DFT results

We ran PET-OMat-S (machine-learned potential) on Ag4Ga (I-42m) and found that its volume of the conventional unit cell is 192.5 Å³ and its number of atoms in the cell is 10.

We ran DFT (PBEsol) on tetragonal PbTiO3 (P4mm) (remark: doubtful: it relaxed to a cell whose proportions differ from the given one's by over 8%) and found that its unit cell volume (Z = 1) is 63.50 Å³.

We ran HSE06 hybrid DFT on ScGa2Al2N5 (R3m) and found that its unit-cell volume (hexagonal axes, 30 atoms) is 346.8 Å³.

We ran MACE-MPA-0 (machine-learned potential) on KInP2S7 (C2) and found that its unit-cell volume is 582.6 Å³ and its number of atoms in the cell is 22.

When CdSiO3 (C2/m) is calculated with DFT (PBE), the volume of the conventional unit cell is 251.0 Å³, the number of atoms in the cell is 20 and the volume per atom is 12.55 Å³.

We ran PET-OMat-S+D3(BJ) (machine-learned potential) on TiSiC2 (P3m1) and found that its cell volume (12 atoms) is 138.8 Å³.

When Pt6SiGe2 (P-6) is calculated with DFT (PBE), the cell volume (9 atoms) is 140.0 Å³ and the volume per atom is 15.56 Å³.

We ran DFT (PBEsol) on NiMn (R-3m) and found that its unit cell volume (hexagonal axes) is 123.9 Å³ and its number of atoms in the cell is 12.

When Y6InBiO2 (Fm-3m) is calculated with HSE06 hybrid DFT, the unit-cell volume is 872.4 Å³ and the number of formula units Z is 4.

When SnGeSi5C3 (Cm) is calculated with r2SCAN meta-GGA, the unit cell volume (Z = 2) is 303.3 Å³.

We ran r2SCAN meta-GGA on IrSiP (Pmn21) and found that its volume of the unit cell (Z = 2) is 91.25 Å³.

When Mg11Ir4In9 (Cmmm) is calculated with r2SCAN meta-GGA, the unit cell volume (48 atoms) is 953.3 Å³.